{"compound": "Pd2GeSb", "space_group": "Pmc21", "method": "hybrid DFT (HSE06)", "remark": "doubtful: it includes the strain energy of another functional's geometry", "E_form [eV/atom]": -0.51}
{"compound": "Ca₄P₂Te", "space_group": "I4̄2d", "method": "r2SCAN+rVV10", "band-gap shift per unit pressure [meV/GPa]": -28.1, "calculated band gap volume deformation potential [eV]": 1.35, "calculated rate of change of the minimum vertical gap with the natural logarithm of volume [eV]": 1.55, "hydrostatic bulk modulus [GPa]": 48.3}
{"compound": "Sc₃AuGe₃", "space_group": "C2/m", "method": "DFT (r2SCAN)", "mean imaginary part of the interband dielectric function from 800 to 2500 nm": 33}
{"compound": "Ac(HSO₄)₃", "space_group": "P6₃", "method": "DFT (r2SCAN)", "Bader volume averaged over Ac sites [Å3]": 20.8, "Bader volume averaged over H sites [Å3]": 2.0, "Bader volume averaged over S sites [Å3]": 3.6, "Bader volume averaged over O sites [Å3]": 16.6}
{"compound": "Li3MgPt4Zn4", "space_group": "Cm", "method": "hybrid DFT (HSE06)", "volume per atom [A^3/atom]": 14.1}
{"compound": "AlB2-type HfB₂", "system": "temp. 600 K", "method": "DFT (r2SCAN)", "median free path ℓ of the phonons that carry heat [nm]": 73, "median group speed of heat-conducting phonon modes [km s⁻¹]": 3.6, "median lifetime of heat-carrying phonons [ps]": 24}
{"compound": "MgSn₂O₅", "space_group": "Cmcm", "method": "DFT (r2SCAN)", "cV(298 K) [J g⁻¹ K⁻¹]": 0.437}
{"compound": "KDyGe₂O₆", "space_group": "C2/c", "method": "DFT (r2SCAN)", "CBM effective mass [mₑ]": 0.47}